Crystal; Space group; System; Theory; Sommerfeld coefficient γ [mJ/(mol K²)]
trigonal WMo2O8; No. 164; -; PBEsol+DMFT; 7.71
HfNb3CN2; Imm2; -; PBEsol+DMFT; 8.561
rhombohedral ReVS4; No. 160; -; PBEsol+DMFT; 18.864
CuVO3; Cmcm; -; PBEsol+DMFT; 27.625
tetragonal Pt5Ni4Co; No. 123; +5.4% shear deformation between [110] and [001]; PBEsol+DMFT; 84.21
Pd5AuSb; P4/mmm; -; PBEsol+DMFT; 6.650
orthorhombic Ti2Br5F; No. 38; -; PBEsol+DMFT; 29.064
tetragonal Ti2Ge; No. 140; -; PBEsol+DMFT; 4.116
tetragonal Hf2Mn; No. 139; -; PBEsol+DMFT; 14.988
cubic Mo6PtAl; No. 200; -; PBEsol+DMFT; 10.384
tetragonal Mo5B2As; No. 140; -; PBEsol+DMFT; 15.144
NbMoSeTe3; P3m1; +1.5% biaxial strain in the (0001) plane; PBEsol+DMFT; 11.118
rhombohedral Co3PO8; No. 166; under 20 GPa; PBEsol+DMFT; 100.32
triclinic Ta10Nb3 (010); No. 2; slab thickness = 5.4 Å; PBEsol+DMFT; 48.00
B19 TiAu; Pmma; +0.5% biaxial strain in the (001) plane; PBEsol+DMFT; 15.826
rutile niobium dioxide (NbO2); -; -; PBEsol+DMFT; 4.188